Calculations on K2MoCl2F4 (C2/m, no. 12) with r2SCAN+U yield a unit cell volume of 456.8 Å³ and a number of formula units Z of 2.
Calculations on BaTiSe3 (Cmc21, no. 36) with r2SCAN+rVV10 yield a unit cell volume of 516.2 Å³ and a number of atoms in the cell of 20.
With PBE+D3(BJ), we obtain for β-Mg2P2O7 a unit cell volume (Z = 2) of 240.9 Å³ and a volume per atom of 10.95 Å³.
With r²SCAN, we obtain for CuSCN (P63mc, no. 186) a unit cell volume (8 atoms) of 135.7 Å³.
With PET-OMat-S (machine-learned potential), we obtain for HfO2 (P3121) a unit cell volume (Z = 3) of 224.0 Å³.
With GGA-PBEsol, we obtain for Zr2Si (I4/mcm, no. 140) a unit cell volume (Z = 4) of 226.2 Å³ and a volume per atom of 18.85 Å³.
Calculations on Ir7Pt (Fmm2, no. 42) with PET-OMAD-S (machine-learned potential) yield a unit cell volume (32 atoms) of 453.4 Å³ and a volume per atom of 14.17 Å³.
With r2SCAN+rVV10, we obtain for MgHg3RhNi (C2/m, no. 12) a unit cell volume (Z = 2) of 235.8 Å³.